First-principles data

compound  symmetry  method  result
Sr3Co2NbO9 (strontium cobalt niobium oxide)  C2  r2SCAN+U and HSE06  elastic stiffness constant C44 55.5 GPa; elastic stiffness constant C55 81.2 GPa; elastic stiffness constant C66 54.0 GPa; elastic stiffness constant C15 14.1 GPa; elastic stiffness constant C25 8.8 GPa; elastic stiffness constant C35 5.8 GPa
C4H7K3O12P2  P-1  r2SCAN+rVV10  elastic stiffness constant C11 27.6 GPa; elastic stiffness constant C12 14.1 GPa; elastic stiffness constant C13 13.8 GPa; elastic stiffness constant C22 26.1 GPa; elastic stiffness constant C23 17.8 GPa; elastic stiffness constant C33 64.6 GPa